Computed values

Calculations on Na₄Se₈UY₃ (space group R-3m) with r²SCAN+rVV10 yield a largest spin moment within a sphere of 2.66 μB.
With r²SCAN+U, we obtain for FeMgO₈P₂Sr (space group P-1) a largest spin moment within a sphere of 3.39 μB.
Calculations on MnPd3Cu (space group C2/c) with r2SCAN meta-GGA yield a largest spin moment within a sphere of 4.12 μB.
Calculations on Sr2CdIrO6 (space group P21/c) with r2SCAN meta-GGA yield a largest spin moment within a sphere of 1.17 μB and a best other order less best altermagnet of -1.6 meV per magnetic atom.